First-principles data

* cubic CoRuGaGe (F-43m): r²SCAN reflectance (450 nm) 50 %, reflectance (550 nm) 50 %, reflectance (633 nm) 53 %, reflectance (650 nm) 53 %
* TlSc3N2 (P63/mmc), temperature: 300: HSE06 share of the heat-carrying phonons' scattering that is by four-phonon collisions at 300 K by the Boltzmann equation in HSE06 7.6 %, free path beyond which half of the heat is carried at 300 K by the Boltzmann equation in HSE06 38.4 nm